Calculated properties

According to HSE, Mg3Zn4Se7 (R3m, No. 160) has an electron band mass of 0.16 m_0. According to r²SCAN, AgBi4F13 (I-4, No. 82) has a √⟨u_c²⟩ of Ag at 298 K of 0.093 Å, an rms displacement of Ag perpendicular to c at 298 K of 0.182 Å, a √⟨u_c²⟩ of Bi at 298 K of 0.098 Å, an rms displacement of Bi perpendicular to c at 298 K of 0.093 Å, a √⟨u_c²⟩ of F at 298 K of 0.115 Å and an rms displacement of F perpendicular to c at 298 K of 0.117 Å.